First-principles data

- CaMgAg4Au (I-4m2): HSE06 hybrid DFT volume of the unit cell (Z = 2) 281.8 Å³
- SnHfPb2O6 (Fm-3m, No. 225): SevenNet-0 (machine-learned potential) volume of the conventional unit cell 565.6 Å³, number of formula units Z 4, volume per atom 14.14 Å³
- ZnMg2Sr2 (Immm, No. 71): r2SCAN meta-GGA unit cell volume 320.9 Å³, number of atoms in the cell 10
- NbYN2 (P6_3/mmc, No. 194): r2SCAN meta-GGA unit cell volume 97.36 Å³, number of atoms in the cell 8
- Ag3TeF8 (C222, No. 21): r2SCAN meta-GGA cell volume 446.9 Å³, number of atoms in the cell 24
- GaIn3Sc4O12 (P-1, No. 2): TM unit-cell volume 231.5 Å³, number of formula units Z 1
- α-GdC2: r2SCAN+rVV10 volume of the unit cell (Z = 2) 85.92 Å³, volume per atom 14.32 Å³
- CdTe (Pmmn, No. 59): r2SCAN meta-GGA cell volume V (Z = 6) 458.5 Å³